Computed values

| Formula | Symmetry | Theory | Result |
|---|---|---|---|
| W13Nb3 | Amm2, No. 38 | r2SCAN meta-GGA | formation energy -0.05 eV/atom |
| ZrSiO4 | I41/amd, No. 141 | r2SCAN meta-GGA | stabilization energy due to electron self-trapping 0.57 eV; self-trapping energy of a metal- or metalloid-centered electron polaron 0.57 eV |